DFT results

* BaAgIn2Sn (space group I4mm): r2SCAN average partial charge on barium by Bader partitioning 1.28 e, average partial charge on silver by Bader partitioning -0.60 e, average partial charge on indium by Bader partitioning 0.01 e, average partial charge on tin by Bader partitioning -0.70 e
* Mn2IF3 (space group C2): r2SCAN+U mean atomic volume 31 Å3/atom
* larnite (Ca2SiO4), V_Si defect: r2SCAN with HSE06 band edges (remark: further charges may be stable) E_ZPL (electron capture, initial charge -3) 3.39 eV, lattice relaxation energy for electron capture by the -3 charge state 1.50 eV, mean phonon energy E_ph for capture of an electron by the -3 charge state 53 meV, lower bound to the Huang-Rhys S factor for electron capture at a centre in charge state -3 28.1, classical NMP barrier (e⁻ capture, initial charge state -3) 0.60 eV, E_em (radiative e⁻ capture, initial charge -3) 1.89 eV
* SrAg3Sn (space group Cm): r2SCAN bandgap calculated with spin–orbit coupling (SOC) 0.00 eV
* HgCdTe2 (space group Cm), mobile electrons: HSE06 with spin–orbit coupling maximum PF/τ at 300 K 0.78 ×10¹⁰ W/(m K² s), maximum PF/τ at 600 K 2.2 ×10¹⁰ W/(m K² s), maximum PF/τ at 900 K 4.1 ×10¹⁰ W/(m K² s)
* TaCu2Al5 (space group I4/mmm), at 6 GPa: PET-OMAD-S (machine-learned potential) mean atomic volume 14 Å3/atom
* Y4Ni3RuSi4 (space group P-4m2): r2SCAN net magnetization 0.1 μB per atom
* BaSrTe2 (space group R-3m): r2SCAN+rVV10 root mean square atomic displacement (Ba, ∥ c, 298 K) 0.113 Å, 298 K rms displacement ⟨u_⊥c²⟩^(1/2) of barium atoms 0.110 Å, root mean square atomic displacement (Sr, ∥ c, 298 K) 0.111 Å, 298 K rms displacement ⟨u_⊥c²⟩^(1/2) of strontium atoms 0.113 Å, root mean square atomic displacement (Te, ∥ c, 298 K) 0.110 Å, 298 K rms displacement ⟨u_⊥c²⟩^(1/2) of tellurium atoms 0.110 Å
* Ti2GeSi(001) (space group P2_1/m), top layer Ge, then Ti: r2SCAN surface energy 2.1 J/m^2
* Cs2LiY(BH4)6 (space group Fm-3): r2SCAN F_vib(50 K) 194 meV atom⁻¹, F_vib(100 K) 192 meV atom⁻¹, F_vib(200 K) 185 meV atom⁻¹, F_vib(298 K) 173 meV atom⁻¹, F_vib(600 K) 118 meV atom⁻¹, F_vib(1000 K) 6 meV atom⁻¹
* GaSbO4 (space group Cmmm): HSE06 calculated direct band gap 3.05 eV
* hexagonal WSe2(0001)/monoclinic ScAl3N4(010) [wurtzite (11-20)]: r2SCAN+rVV10 work of separation (WoS) 0.423 J/m^2, shortest interatomic distance across the interface 3.13 Å, interfacial dipole 0.0917 eV
* Rb3TeO4F (space group P-43m): r2SCAN occupation n_2p per O atom 5.0, centre of gravity of the occupied O 2p states with respect to the top of the valence band -1.25 eV, occupation n_2p per F atom 5.8, centre of gravity of the occupied F 2p states with respect to the top of the valence band -0.15 eV
* Ti5In2Sb(100) (space group I4/mmm), 6.2 Å thick: PBEsol surface energy 1.5 J/m^2
* Y2HfO5 (space group Cmcm), temperature: 600 K: r2SCAN median MFP of heat-carrying phonons 24 nm, thermal-conductivity-weighted median phonon group velocity 3.0 km/s, median phonon lifetime (heat-carrying modes) 6.9 ps
* C14H14N8NiO2 (space group P2_1/c): r2SCAN+rVV10 site-resolved magnetic moment (Ni) 1.58 Bohr magnetons